Calculated properties

compound; symmetry; theory; result
tetragonal Pb4Pt; P4/nbm; r2SCAN meta-GGA; "mean Bader basin volume (Pt) 24.7 Å³; mean Bader basin volume (Pb) 28.3 Å³"
tetragonal BiPt5Pd; P4/mmm; r2SCAN meta-GGA; "quadrupole coupling size (Bi) 235 MHz; highest NQR line (Bi) 39.1 MHz"